Calculated properties

We ran r2SCAN+rVV10 on Cs₂PbCe₂Se₆ in C2/m, No. 12 and found that its distance to the next valence band is 0.30 eV. When PH₄Cl in P4/nmm, No. 129 is calculated with r2SCAN+rVV10, the distance to the next valence band is 0.00 eV. When NiSi3P4 in I-42m is calculated with r2SCAN, the distance to the next valence band is 0.00 eV. When lithium dititanate (Li₂Ti₂O₅) in C2/m, No. 12 is calculated with r2SCAN, the distance to the next valence band is 0.09 eV. We ran r2SCAN on Ba₂Ta₆O₁₅(TeO₃)₂ in C2/m, No. 12 and found that its distance to the next valence band is 0.02 eV. When C₂S₇Cl₆ in P1̄, No. 2 is calculated with r2SCAN+rVV10, the distance to the next valence band is 0.00 eV. When Ga₂SbS₄ in P4/nnc, No. 126 is calculated with r2SCAN, the distance to the next valence band is 0.00 eV. We ran r2SCAN on K₃Al₄(PO₄)₂F₉ in P2₁/m, No. 11 and found that its distance to the next valence band is 0.00 eV. We ran r2SCAN+rVV10 on Rb3KW2S8 in P-3m1 and found that its distance to the next valence band is 0.02 eV. We ran r2SCAN+rVV10 on C₉H₈N₄ in P2₁, No. 4 and found that its distance to the next valence band is 0.00 eV. We ran r2SCAN+rVV10 on Ba₂Zn₂As₃ in C2/m, No. 12 and found that its distance to the next valence band is 0.51 eV. When PbHgF₆ in R3̄, No. 148 is calculated with r2SCAN, the distance to the next valence band is 0.00 eV.